Computed values

| Formula | Symmetry | System | Functional | Mean V–O NN distance [Å] | Mean Co–O NN distance [Å] |
|---|---|---|---|---|---|
| LuV0.5Co0.5O3 | Pnma, #62 | disordered solid solution | r2SCAN+U | 1.97 | 2.01 |